Calculated properties

Calculations on stannite Cu₂HgSe₄Sn with PET-OMAD-S+D3(BJ) (machine-learned potential) yield a cell volume V (Z = 2) of 372.5 Å³.
With MACE-MPA-0 (machine-learned potential), we obtain for SnSi5 (C2/m) a cell volume V of 542.1 Å³, a number of formula units Z of 4 and a volume per atom of 22.59 Å³.
With r2SCAN, we obtain for AlCCrV (No. 160) a cell volume V (hexagonal axes, Z = 3) of 139.6 Å³.
With r2SCAN+rVV10, we obtain for BiCs₂Mg₂Sb (No. 99) a cell volume V of 219.5 Å³ and a number of formula units Z of 1.
With rigid-ion Morse (force field), we obtain for GeSi3O8 (P3) a cell volume V (12 atoms) of 211.4 Å³ and a volume per atom of 17.62 Å³.
With PBEsol, we obtain for CoGeRuSi (No. 99) a cell volume V (4 atoms) of 50.93 Å³.
Calculations on Hg₂SSe (No. 115) with LDA yield a cell volume V of 104.6 Å³ and a number of formula units Z of 1.
With PBEsol, we obtain for Al₃CoRu₂ (No. 164) a cell volume V of 75.63 Å³ and a number of atoms in the cell of 6.
With HSE06+D3, we obtain for C₆H₅BrN₂ (No. 2) a cell volume V of 350.8 Å³ and a number of formula units Z of 2.
With r2SCAN+rVV10, we obtain for SSeTe₂Zr₂ (No. 6) a cell volume V of 166.3 Å³, a number of formula units Z of 1 and a volume per atom of 27.72 Å³.
Calculations on ClO₄Sr₂V (No. 57) with r2SCAN yield a cell volume V (32 atoms) of 565.4 Å³.
Calculations on Cl₄Gd₂S (No. 15) with r2SCAN yield a cell volume V of 668.9 Å³ and a number of formula units Z of 4.